Calculated properties

CuAu12Zn7 (space group R-3) by r²SCAN -> DOS at E_F with SOC 0.25 per eV per atom
AuAsO4 (space group C2/c), Au-site vacancy (VAu) by r2SCAN with HSE06 band edges -> (-1/+1) transition level above the valence band 1.80 eV, (-1/+1) transition level below the conduction band 1.92 eV, (-2/-1) double acceptor level above the valence band 3.08 eV, (-2/-1) double acceptor level below the conduction band 0.64 eV, (-3/-2) triple acceptor level above the valence band 3.53 eV, (-3/-2) triple acceptor level below the conduction band 0.19 eV
YBiO4 (space group P2/c), H at an interstitial site (H_i) by HSE06 -> (0/+1) donor level above the valence band 2.15 eV, (0/+1) donor level below the conduction band 0.01 eV
Sr2Pt3ZnAl4 (space group P-4m2) by r²SCAN -> 4d-projected local density of states at the Fermi level per eV per strontium atom 0.58, 5d-projected local density of states at the Fermi level per eV per platinum atom 0.26, 3d-projected local density of states at the Fermi level per eV per zinc atom 0.015, 3p-projected local density of states at the Fermi level per eV per aluminum atom 0.59